Simulation summary

Within r2SCAN, hexagonal thallium cobalt trichloride in No. 194 (remark: other calculations of this phase find no net moment) is found to have a total spin moment of 3.0 μB/formula unit.
trigonal MoVS2Se2 in No. 156 was studied in rev-vdW-DF2 (remark: another spin order may be lower), where its total spin moment equals 0.76 μB/formula unit.
Within r²SCAN+rVV10, triclinic GeSiAs2O7 in No. 1 is found to have a total spin moment of 0.00 μB/formula unit.
Within HSE06, rhombohedral Cd4ZnTe5 in No. 160 is found to have a total spin moment of 0.00 μB/formula unit.
trigonal Li3MnZn2Ge2 in No. 164 was studied in PBE, where its total spin moment equals 0.00 μB/formula unit.
Within WC, cubic Ta3CrRu4 in No. 229 (remark: another spin order may be lower) is found to have a total spin moment of 3.89 μB/formula unit.
Within r2SCAN, rhombohedral ScHf2N in No. 160 is found to have a total spin moment of 0.00 μB/formula unit.
Within PBEsol, orthorhombic Mn3Co2NiGe6 in No. 65 (remark: another spin order may be lower) is found to have a total spin moment of 4.84 μB/formula unit.
Within r2SCAN, tetragonal Zr2CoGa8 in No. 123 is found to have a total spin moment of 0.00 μB/formula unit.
Sr2PtGeO6 in Fm-3m was studied in r2SCAN, where its total spin moment equals 0.00 μB/formula unit.
Within r2SCAN, tetragonal Sc8As3Se5 in No. 139 is found to have a total spin moment of 0.00 μB/formula unit.
PH2Cl in Cmc21 was studied in r²SCAN+D4, where its total spin moment equals 0.00 μB/formula unit.
Within PBEsol, tetragonal Fe5Rh4Ir in No. 83 (remark: another spin order may be lower) is found to have a total spin moment of 21.17 μB/formula unit.
hexagonal Ca(SH)Br in No. 186 was studied in r²SCAN+rVV10, where its total spin moment equals 0.00 μB/formula unit.
tetragonal Mn2IrCo2PdGa2 in No. 115 was studied in PBEsol (remark: another spin order may be lower), where its total spin moment equals 9.04 μB/formula unit.
tetragonal Rb2SnTe5 in No. 140 was studied in r²SCAN+rVV10, where its total spin moment equals 0.00 μB/formula unit.
Within r2SCAN, MnIr in Pnma is found to have a total spin moment of 0.00 μB/formula unit.
Within r²SCAN+rVV10, orthorhombic Sc4Se3S in No. 65 is found to have a total spin moment of 0.00 μB/formula unit.
Within r2SCAN, K2Sc12Ge3PS11 in C2 is found to have a total spin moment of 0.00 μB/formula unit.
Within PBEsol, triclinic Fe10MnCo in No. 2 (remark: another spin order may be lower) is found to have a total spin moment of 24.64 μB/formula unit.
monoclinic Na3Bi2PuS6 in No. 12 was studied in r2SCAN, where its total spin moment equals 0.00 μB/formula unit.
orthorhombic dimanganese silicate in No. 62 was studied in r²SCAN+U+rVV10, where its total spin moment equals 0.00 μB/formula unit.
Within PBEsol, FeCo2Ni5 in P2/m (remark: another spin order may be lower) is found to have a total spin moment of 8.97 μB/formula unit.
orthorhombic CsHoCdTe3 in No. 63 was studied in r2SCAN (remark: 4f moments left out), where its total spin moment equals 0.00 μB/formula unit.
Within PBEsol, PtInTe in F-43m is found to have a total spin moment of 0.00 μB/formula unit.
NiIrF6 in P-31c was studied in r²SCAN+U, where its total spin moment equals 3.00 μB/formula unit.
tetragonal U2Co2Au5Ge4 in No. 139 was studied in r2SCAN, where its total spin moment equals 0.00 μB/formula unit.
Within r2SCAN, hexagonal Zn4In2O7 in No. 194 is found to have a total spin moment of 0.00 μB/formula unit.
tetragonal Ru3OsGa4Al4 in No. 99 was studied in r2SCAN, where its total spin moment equals 0.00 μB/formula unit.
orthorhombic tricalcium diantimonide in No. 62 was studied in r2SCAN, where its total spin moment equals 0.00 μB/formula unit.
Within r²SCAN+U, cubic Fr2TlCrF6 in No. 225 is found to have a total spin moment of 3.0 μB/formula unit.
Within r²SCAN+rVV10, Ba4PdSe3 in P-6m2 is found to have a total spin moment of 0.00 μB/formula unit.